DFT-r2SCAN predicts that CoMn2Te4 [Fd-3m] has an energy above the convex hull of 78 meV/atom, an atomization energy per atom of 3.24 eV atom⁻¹, a density of states at the Fermi level of 0.46 per eV per atom, an unrenormalized Sommerfeld coefficient γ0 of 7.56 mJ/(mol K²), a theoretical density of 6.22 g cm⁻³ and a ΔEf with SOC of -0.335 eV atom⁻¹. DFT-r2SCAN predicts that Li2ZrTeO6 [R3] has a CV at 50 K of 17 J/(mol K), a CV at 100 K of 63 J/(mol K), a CV at 200 K of 141 J/(mol K), a CV at 298 K of 184 J/(mol K), a CV at 600 K of 229 J/(mol K) and a CV at 1000 K of 242 J/(mol K). PBEsol+DMFT gives Y2Pd2Si [C2/m] a coefficient of the T-linear term in the electronic heat capacity of 6.875 mJ/(mol K²). r2SCAN+rVV10 gives Rb2KCu2Cl7 [I4/mmm] an energy above the convex hull of 22 meV/atom, an atomization energy per atom of 3.24 eV atom⁻¹, a density of states at the Fermi level of 0.21 per eV per atom, an unrenormalized Sommerfeld coefficient γ0 of 5.9 mJ/(mol K²) and a theoretical density of 3.33 g cm⁻³. DFT-r2SCAN predicts that BaAgAlGe2 [I-4m2] has an energy above the convex hull of 57 meV/atom, an atomization energy per atom of 3.63 eV atom⁻¹, a density of states at the Fermi level of 0.21 per eV per atom, an unrenormalized Sommerfeld coefficient γ0 of 2.50 mJ/(mol K²) and a theoretical density of 6.11 g cm⁻³. PBEsol+DMFT gives Hf9Ta2NbO3 [P-3m1] (uniaxially strained by -2.25% along [0001], zero transverse strain) a coefficient of the T-linear term in the electronic heat capacity of 20.76 mJ/(mol K²). DFT-r2SCAN predicts that Y5SbP4 [R-3m] has an energy above the convex hull of 20 meV/atom, an atomization energy per atom of 5.43 eV atom⁻¹, a density of states at the Fermi level of 0.15 per eV per atom, an unrenormalized Sommerfeld coefficient γ0 of 3.5 mJ/(mol K²), a theoretical density of 4.75 g cm⁻³ and a ΔEf with SOC of -1.759 eV atom⁻¹. r2SCAN+rVV10 predicts that YSnTe3 [C2/m] has an energy above the convex hull of 71 meV/atom, an atomization energy per atom of 3.96 eV atom⁻¹, a density of states at the Fermi level of 0.06 per eV per atom, an unrenormalized Sommerfeld coefficient γ0 of 0.70 mJ/(mol K²), a theoretical density of 5.91 g cm⁻³ and a ΔEf with SOC of -0.884 eV atom⁻¹. PBEsol+DMFT gives YPtNi [Imma] a coefficient of the T-linear term in the electronic heat capacity of 4.440 mJ/(mol K²). PBEsol+DMFT at 600 K with a fixed double counting gives Ti2MoAu [P4/mmm] a smaller of the magnetic-ion shares of the valence and conduction band edge states in DMFT, taken as 0 when no gap exists or a wide band sets it of 0.00 % and an electronic heat capacity coefficient by DMFT of 8.88 mJ/(mol K²). PBEsol+DMFT gives ScNi2Cu4 [I4/mmm] a coefficient of the T-linear term in the electronic heat capacity of 10.836 mJ/(mol K²). DFT-r2SCAN predicts that Pb2MgReO6 [Fm-3m] has an energy above the convex hull of 18 meV/atom, an atomization energy per atom of 5.00 eV atom⁻¹, a density of states at the Fermi level of 0.32 per eV per atom, an unrenormalized Sommerfeld coefficient γ0 of 7.6 mJ/(mol K²), a theoretical density of 9.54 g cm⁻³ and a ΔEf with SOC of -1.728 eV atom⁻¹. DFT-r2SCAN predicts that Nb5Mo4Ru [P4/mmm] has an energy above the convex hull of 18 meV/atom, an atomization energy per atom of 6.28 eV atom⁻¹, a density of states at the Fermi level of 0.48 per eV per atom, an unrenormalized Sommerfeld coefficient γ0 of 11.3 mJ/(mol K²) and a theoretical density of 9.54 g cm⁻³. DFT-r2SCAN gives CaTiTeO6 [P312] a CV at 50 K of 20.7 J/(mol K), a CV at 100 K of 61.2 J/(mol K), a CV at 200 K of 125.1 J/(mol K), a CV at 298 K of 163.8 J/(mol K), a CV at 600 K of 205.2 J/(mol K) and a CV at 1000 K of 216.9 J/(mol K). DFT-r2SCAN predicts that Hf2IrZn [P4/mmm] has an energy above the convex hull of 87 meV/atom, an atomization energy per atom of 5.94 eV atom⁻¹, a density of states at the Fermi level of 0.49 per eV per atom, an unrenormalized Sommerfeld coefficient γ0 of 4.56 mJ/(mol K²), a theoretical density of 14.54 g cm⁻³ and a ΔEf with SOC of -0.609 eV atom⁻¹. DFT-r2SCAN gives Pd7SbP2 [I4/mmm] an energy above the convex hull of 20 meV/atom, an atomization energy per atom of 4.28 eV atom⁻¹, a density of states at the Fermi level of 0.48 per eV per atom, an unrenormalized Sommerfeld coefficient γ0 of 11.3 mJ/(mol K²), a theoretical density of 9.85 g cm⁻³ and a ΔEf with SOC of -0.468 eV atom⁻¹.